At the DFT (r2SCAN) level, cubic Hf6AuGa in Pm-3 shows a bulk elastic modulus of 123 GPa.

At the DFT (r2SCAN) level, orthorhombic magnesium gallate in Pnma (under +2.25% shear between [100] and [010]) (remark: doubtful) shows a hole effective mass (harmonic mean over directions) of 2.638 m0.